DFT results

## Sc3GaO [P63/mmc]
r2SCAN results
nearest neighbours (Sc–O): 2.20 Å
nearest neighbours (Sc–Ga): 3.06 Å

## Mg2NiO3 [Immm]
r²SCAN+U results
nearest neighbours (Mg–O): 2.09 Å
nearest neighbours (Ni–O): 2.10 Å

## Sc2NBr2 [P-3m1]
r²SCAN+rVV10 results
nearest neighbours (Sc–N): 2.30 Å
nearest neighbours (Sc–Br): 2.70 Å

## Rb<sub>2</sub>HfIBr<sub>5</sub> [I4mm]
r²SCAN+rVV10 results
nearest neighbours (Hf–Br): 2.60 Å
nearest neighbours (Hf–I): 2.86 Å
nearest neighbours (Rb–I): 3.77 Å

## Ba<sub>2</sub>PdPtBi<sub>4</sub> [Amm2]
r²SCAN+rVV10 results
nearest neighbours (Pd–Bi): 2.72 Å
nearest neighbours (Pt–Bi): 2.73 Å
nearest neighbours (Ba–Bi): 3.66 Å

## ScMg2Ag [I4/mmm]
r2SCAN results
nearest neighbours (Sc–Ag): 2.89 Å
nearest neighbours (Mg–Ag): 2.93 Å
nearest neighbours (Mg–Mg): 3.06 Å

## Sr4FeMoO8 [C2/m, No. 12]
r²SCAN+U results
nearest neighbours (Mo–O): 1.88 Å
nearest neighbours (Fe–O): 1.98 Å
nearest neighbours (Sr–O): 2.42 Å

## LiMn<sub>2</sub>ZrSe<sub>6</sub> [P-3m1]
r²SCAN+rVV10 results
nearest neighbours (Mn–Se): 2.52 Å
nearest neighbours (Zr–Se): 2.67 Å
nearest neighbours (Li–Se): 2.69 Å

## CuFe(NO)(CN)5 [I4mm]
r2SCAN results
nearest neighbours (O–N): 1.13 Å
nearest neighbours (C–N): 1.15 Å
nearest neighbours (Fe–N): 1.64 Å
nearest neighbours (Cu–N): 1.96 Å

## SrRu<sub>2</sub>Sb<sub>2</sub> [I4/mmm]
r2SCAN results
nearest neighbours (Ru–Sb): 2.58 Å
nearest neighbours (Sr–Sb): 3.52 Å

## Y<sub>11</sub>Co<sub>4</sub>Zn<sub>9</sub> [Cmmm]
r2SCAN results
nearest neighbours (Co–Zn): 2.65 Å
nearest neighbours (Y–Co): 2.78 Å
nearest neighbours (Zn–Zn): 2.90 Å
nearest neighbours (Y–Zn): 3.02 Å

## KAg3VTe4 [R3m]
r²SCAN+rVV10 results
nearest neighbours (V–Te): 2.60 Å
nearest neighbours (Ag–Te): 2.77 Å
nearest neighbours (K–Te): 3.32 Å

## CeHfF<sub>7</sub> [P2<sub>1</sub>]
r²SCAN+U results
nearest neighbours (Hf–F): 2.00 Å
nearest neighbours (Ce–F): 2.28 Å

## K<sub>3</sub>HBrCl [P2<sub>1</sub>/m]
r²SCAN+rVV10 results
nearest neighbours (K–H): 2.67 Å
nearest neighbours (K–Cl): 3.11 Å
nearest neighbours (K–Br): 3.29 Å

## Pa(PO<sub>4</sub>)F<sub>2</sub> [Pmmn]
r²SCAN+rVV10 results
nearest neighbours (P–O): 1.53 Å
nearest neighbours (Pa–F): 2.04 Å

## Ca2Fe7O11 [C2/m]
r2SCAN results
nearest neighbours (Fe–O): 1.89 Å
nearest neighbours (Ca–O): 2.32 Å